formula; space group; case; theory; remark; result
alpha-Zr5Si4; -; at 300 K; DFT (r2SCAN); "metallic, and in good metals electrons carry most of the heat; the lattice part leaves out scattering by electrons, so may be too high"; "κ_e (Wiedemann–Franz, 300 K) 8.9 W/(m·K); intragranular κ_lat along the a axis (grain size 100 nm) 4.1 W/(m·K); phonon thermal conductivity in the b direction inside one 100 nm grain 4.1 W/(m·K); c-axis κ_ph within one 100 nm crystallite 3.4 W/(m·K)"
Sc2SbTe; R3m; -; r²SCAN+rVV10; metallic, and in good metals electrons carry most of the heat; "r²SCAN Wiedemann-Franz electronic thermal conductivity κ_el at 300 K 13 W/(m·K); ratio of bulk to shear moduli (K/G) 1.75; longitudinal wave speed c_L 4.69 km s⁻¹; S-wave velocity V_S 2.67 km s⁻¹; Debye-averaged speed of sound 2.97 km s⁻¹; Debye temperature 301 K; κ_ph,min 0.65 W/(m·K)"
Ag2ZrHf; P4mm; -; DFT (r2SCAN); metallic, and in good metals electrons carry most of the heat; "κ_e (Wiedemann–Franz, 300 K) 44 W/(m·K); ratio of bulk to shear moduli (K/G) 2.29; longitudinal wave speed c_L 4.32 km s⁻¹; S-wave velocity V_S 2.27 km s⁻¹; Debye-averaged speed of sound 2.54 km s⁻¹; Debye temperature 280 K; κ_ph,min 0.68 W/(m·K)"
LaPtAlSi2; I4mm; -; DFT (r2SCAN); metallic, and in good metals electrons carry most of the heat; "κ_e (Wiedemann–Franz, 300 K) 25 W/(m·K); ratio of bulk to shear moduli (K/G) 2.08; longitudinal wave speed c_L 5.09 km s⁻¹; S-wave velocity V_S 2.76 km s⁻¹; Debye-averaged speed of sound 3.08 km s⁻¹; Debye temperature 343 K; κ_ph,min 0.83 W/(m·K)"
Al2AgZr2; P4/mbm; -; DFT (r2SCAN); metallic, and in good metals electrons carry most of the heat; "κ_e (Wiedemann–Franz, 300 K) 15 W/(m·K); ratio of bulk to shear moduli (K/G) 1.53; longitudinal wave speed c_L 5.96 km s⁻¹; S-wave velocity V_S 3.52 km s⁻¹; Debye-averaged speed of sound 3.90 km s⁻¹; Debye temperature 435 K; κ_ph,min 1.0 W/(m·K)"
IrMg3; P6_3cm; -; DFT (r2SCAN); metallic, and in good metals electrons carry most of the heat; "κ_e (Wiedemann–Franz, 300 K) 58 W/(m·K); ratio of bulk to shear moduli (K/G) 2.33; longitudinal wave speed c_L 4.61 km s⁻¹; S-wave velocity V_S 2.41 km s⁻¹; Debye-averaged speed of sound 2.69 km s⁻¹; Debye temperature 304 K; κ_ph,min 0.76 W/(m·K)"
SnTi4C2P; P-6m2; -; DFT (r2SCAN); metallic, and in good metals electrons carry most of the heat; "κ_e (Wiedemann–Franz, 300 K) 37 W/(m·K); ratio of bulk to shear moduli (K/G) 1.42; longitudinal wave speed c_L 7.62 km s⁻¹; S-wave velocity V_S 4.59 km s⁻¹; Debye-averaged speed of sound 5.08 km s⁻¹; Debye temperature 631 K; κ_ph,min 1.6 W/(m·K)"
AlTiN2; P4/mmm; -; DFT (r2SCAN); metallic, and in good metals electrons carry most of the heat; "κ_e (Wiedemann–Franz, 300 K) 55 W/(m·K); ratio of bulk to shear moduli (K/G) 1.38; longitudinal wave speed c_L 10.8 km s⁻¹; S-wave velocity V_S 6.54 km s⁻¹; Debye-averaged speed of sound 7.23 km s⁻¹; Debye temperature 1034 K; κ_ph,min 3.1 W/(m·K)"
BaZnGa; Imm2; -; DFT (r2SCAN); metallic, and in good metals electrons carry most of the heat; "κ_e (Wiedemann–Franz, 300 K) 6.8 W/(m·K); ratio of bulk to shear moduli (K/G) 2.01; longitudinal wave speed c_L 2.99 km s⁻¹; S-wave velocity V_S 1.64 km s⁻¹; Debye-averaged speed of sound 1.83 km s⁻¹; Debye temperature 183 K; κ_ph,min 0.39 W/(m·K)"
Ga5HfSc2; I4mm; -; DFT (r2SCAN); metallic, and in good metals electrons carry most of the heat; "κ_e (Wiedemann–Franz, 300 K) 17 W/(m·K); ratio of bulk to shear moduli (K/G) 2.56; longitudinal wave speed c_L 4.51 km s⁻¹; S-wave velocity V_S 2.29 km s⁻¹; Debye-averaged speed of sound 2.56 km s⁻¹; Debye temperature 292 K; κ_ph,min 0.74 W/(m·K)"
AlMo2ScC2; P6_3/mmc; -; DFT (r2SCAN); metallic, and in good metals electrons carry most of the heat; "κ_e (Wiedemann–Franz, 300 K) 8.9 W/(m·K); ratio of bulk to shear moduli (K/G) 2.25; longitudinal wave speed c_L 7.24 km s⁻¹; S-wave velocity V_S 3.82 km s⁻¹; Debye-averaged speed of sound 4.27 km s⁻¹; Debye temperature 545 K; κ_ph,min 1.5 W/(m·K)"